[r2SCAN] YNi4Sb2 (I4/mcm): rigidity modulus = 36 GPa, Young modulus = 99 GPa
[r2SCAN] LiGaO2 (I-42d): rigidity modulus = 48 GPa, Young modulus = 125 GPa
[r2SCAN] SrCa3Sn12 (P4/mmm): rigidity modulus = 26.3 GPa, Young modulus = 66.8 GPa, Poisson's coefficient ν = 0.27, volumetric mass density = 6.26 g/cc, bulk modulus under hydrostatic loading = 48.5 GPa, universal anisotropic index = 0.07
[r2SCAN] monoclinic Ca₂IrGa₂ (C2/m): rigidity modulus = 29.3 GPa, Young modulus = 75.3 GPa, Poisson's coefficient ν = 0.28, volumetric mass density = 6.15 g/cc, bulk modulus under hydrostatic loading = 56.6 GPa, universal anisotropic index = 0.59
[r2SCAN] triclinic Ba₂Sr₈Pd (P1̄): rigidity modulus = 6.5 GPa, Young modulus = 16.6 GPa, Poisson's coefficient ν = 0.27, volumetric mass density = 3.02 g/cc, bulk modulus under hydrostatic loading = 11.8 GPa, universal anisotropic index = 2.1
[r2SCAN] hexagonal Ca₅Al₅Sn (P6̄m2): rigidity modulus = 28 GPa, Young modulus = 69 GPa
[r2SCAN] tetragonal Hf₂TiO₆ (P4₂/mnm): rigidity modulus = 112 GPa, Young modulus = 289 GPa, Poisson's coefficient ν = 0.29, volumetric mass density = 7.82 g/cc, bulk modulus under hydrostatic loading = 226 GPa, universal anisotropic index = 1.5
[r2SCAN] orthorhombic BiOF (Pbcm): rigidity modulus = 30.6 GPa, Young modulus = 78.5 GPa, Poisson's coefficient ν = 0.28, volumetric mass density = 9.16 g/cc, bulk modulus under hydrostatic loading = 60.1 GPa, universal anisotropic index = 1.2 [measured: BiOF (E0_1 type, P4/nmm): density = 9.1 g/cm³]